DFT results

Within GGA-PBE, body-centered cubic gold is found to have a cell volume (2 atoms) of 35.98 Å³. NaBaLaCl$_6$ in P3, no. 143 was studied in WC, where its conventional cell volume equals 226.9 Å³, its number of atoms in the cell equals 9 and its volume per atom equals 25.21 Å³. Within HSE06 hybrid DFT, BiScO$_4$ in Cmmm, no. 65 is found to have a volume of the conventional unit cell (Z = 2) of 152.9 Å³ and a volume per atom of 12.74 Å³. Cd$_3$ZnS$_2$Te$_2$ in Cmm2, no. 35 was studied in PBE+D4, where its cell volume V equals 452.0 Å³, its number of atoms in the cell equals 16 and its volume per atom equals 28.25 Å³. Within SevenNet-l3i5 (machine-learned potential), Pd$_2$PtCd$_2$O$_8$ in C2/m, no. 12 is found to have a unit cell volume (26 atoms) of 350.9 Å³. Within GGA-PBEsol, Sc$_3$CoC$_4$ in Immm, no. 71 is found to have a cell volume of 173.1 Å³ and a number of formula units Z of 2. Within r2SCAN meta-GGA, BaZn$_2$S$_3$ in Pca2$_1$, no. 29 is found to have a volume of the conventional unit cell (Z = 12) of 1747 Å³ and a volume per atom of 24.26 Å³. Within GGA-PBEsol, Mg$_6$MnAs$_2$ in P3, no. 143 is found to have a conventional cell volume of 359.7 Å³, a number of formula units Z of 2 and a volume per atom of 19.98 Å³. Within PET-OMat-S (machine-learned potential), MgIr$_2$Ga in Fm$\bar{3}$m, no. 225 is found to have a conventional cell volume of 231.6 Å³ and a number of atoms in the cell of 16. Ag (elemental silver) was studied in GGA-PBEsol, where its unit-cell volume equals 66.59 Å³ and its number of atoms in the cell equals 4. Ba$_2$In$_6$Sn in P$\bar{3}$m1, no. 164 was studied in PET-OMat-S (machine-learned potential), where its unit cell volume (Z = 1) equals 282.9 Å³. GaAlSb2 in C2/m was studied in GGA-PBE, where its volume of the conventional unit cell equals 189.8 Å³ and its number of atoms in the cell equals 8. Co8Mn3FeGa4 in Pm-3m was studied in SevenNet-0 (machine-learned potential), where its unit cell volume (Z = 1) equals 188.7 Å³. Within PET-OMat-S (machine-learned potential), MnFe$_2$Si$_3$ in Cmmm, no. 65 is found to have a volume of the conventional unit cell (Z = 2) of 159.1 Å³ and a volume per atom of 13.26 Å³. Within r2SCAN meta-GGA, NbV$_4$Mo in F$\bar{4}$3m, no. 216 is found to have a cell volume of 350.9 Å³, a number of formula units Z of 4 and a volume per atom of 14.62 Å³. Within GGA-PBEsol, Sc3GaC in Pm-3m is found to have a conventional cell volume of 87.21 Å³ and a number of atoms in the cell of 5. Within r2SCAN+U, NiTi$_7$O$_{16}$ in P2$_1$/m, no. 11 is found to have a cell volume V (Z = 2) of 539.5 Å³. Within r2SCAN meta-GGA, Hf$_3$Si$_2$ in P4/mbm, no. 127 is found to have a cell volume (10 atoms) of 178.9 Å³. GaAlO$_3$ in Cm, no. 8 was studied in SevenNet-l3i5 (machine-learned potential), where its conventional cell volume (Z = 4) equals 206.1 Å³. Mg₂Zn₆SeSTe₆ in Cm, no. 8 was studied in GGA-PBEsol, where its unit cell volume equals 867.6 Å³ and its number of formula units Z equals 2. Within GGA-PBE, WMoSi$_4$ in C2/m, no. 12 is found to have a cell volume of 163.6 Å³ and a number of formula units Z of 2. Be$_2$SnSiN$_4$ in I$\bar{4}$2m, no. 121 was studied in SevenNet-0+D3(BJ) (machine-learned potential), where its cell volume (16 atoms) equals 151.9 Å³. BaFeP in P4/nmm, no. 129 was studied in r2SCAN meta-GGA, where its unit cell volume equals 148.6 Å³ and its number of formula units Z equals 2. NpTeSe in Immm, no. 71 was studied in r2SCAN+rVV10, where its volume of the conventional unit cell (Z = 4) equals 340.2 Å³.